Calculated properties

r2SCAN meta-GGA run on monoclinic Al2N (#7) finished: magnetic moment per formula unit = 0.00 μB
r2SCANh run on orthorhombic SnRb5P3 (#62) finished: magnetic moment per formula unit = 0.00 μB
r2SCAN meta-GGA run on CaTi2O4-type magnesium aluminate finished: magnetic moment per formula unit = 0.00 μB
DFT (PBEsol) run on tetragonal VHfO4 (#109) finished: magnetic moment per formula unit = 1.00 μB
HSE06 hybrid DFT run on AlP (P42/mnm) finished: magnetic moment per formula unit = 0.00 μB
r2SCAN+rVV10 run on rhombohedral lithium hexafluorobismuthate (#148) finished: magnetic moment per formula unit = 0.00 μB
r2SCAN meta-GGA run on ErPO4 (I41/amd) (remark: 4f moments left out) finished: magnetic moment per formula unit = 0.00 μB
r2SCAN meta-GGA run on YMn2H6 (F-43m) finished: magnetic moment per formula unit = 0.00 μB